r2SCAN+rVV10 predicts that NdHg (100) (Pm3̄m)/BaTiO₃ (010) (Amm2) has a minimum atom–atom distance between film and substrate of 2.33 Å and an interfacial dipole shift of -0.471 eV.

HSE06+D3 predicts that triclinic C₆H₁₆O₄P₂ (P1̄, #2) has a calculated smallest valence-to-conduction band gap at the same k-point of 5.470 eV.

HSEsol predicts that zero-dimensional perovskite Cs4PbBr6 (R-3c) (remark: the highest of several in any direction) has a zone-center LO phonon frequency of 130 cm-1.

RPA+ on r2SCAN's orbitals predicts that C diffusing interstitially in InP (zinc-blende, q = +2) has an E_m (3D) of 1.30 eV.

r2SCAN with HSE06 band edges predicts that the point defect Li(Ca) in takedaite (Ca₃(BO₃)₂) (under the most favorable growth conditions for the defect) (remark: further charges may be stable) has a charge-state 0 formation energy (E_F at the VB maximum) of 1.47 eV and a charge-state -1 formation energy (E_F at the VB maximum) of 3.03 eV.

DFT (r2SCAN) gives Sr2Pt4AuAs3 (P-4m2) a density of states at the Fermi energy of 0.40 per eV per atom.

DFT (r2SCAN) predicts that orthorhombic Na₂HoWO₄(PO₄) (Ibca, #73) (remark: 4f levels left out) has an E_above_hull of 24 meV/atom, a D_calc of 4.96 g/cm³ and a spin-orbit-corrected formation energy per atom of -2.764 eV/atom.

r2SCAN+D4 predicts that monoclinic Ge₅Te₆(201̄) (C2/m, #12) has a surface energy of 0.3 J m⁻².

DFT (r2SCAN) gives WAlO4 (Cmmm) (-1% biaxial strain in the (001) plane) (remark: without LO-TO splitting) a highest-frequency Γ mode without LO–TO splitting of 914 cm-1.

DFT (r2SCAN) gives monoclinic Mg₂Si₅N₈ (Cc, #9) (at 300 kelvin) a cutoff frequency for 50% of the phonon heat transport of 76 cm-1 and a cutoff frequency for 90% of the phonon heat transport of 290 cm-1.

r2SCAN+U gives Ba2Mn(BO3)2 (R-3m) (at 300 K) a κ_L along a of 1.7 W m-1 K-1, a κ_ph ∥ b of 1.7 W m-1 K-1 and a lattice part of the thermal conductivity along c of 1.0 W m-1 K-1.

r2SCAN+rVV10 predicts that rhombohedral LaEuTe₂ (R3̄m, #166) has a formation energy from the elements of -1.9 eV/atom.